Computed values

V₃NbRu₂ (P4/mmm) / DFT-PBEsol / unit cell volume 82.72 Å³ / number of formula units Z 1
Ag₂VBr₆ (C2/c) / r2SCAN+U+rVV10 / cell volume V (36 atoms) 1153 Å³
MoBr₃ (Pm3̄m) / DFT-PBEsol (remark: not the ground state; doubtful) / unit-cell volume (Z = 1) 135.2 Å³ / volume per atom 33.80 Å³
HgN₃ (P2₁/c) / r2SCAN+D3(BJ) / unit cell volume 257.8 Å³ / number of formula units Z 4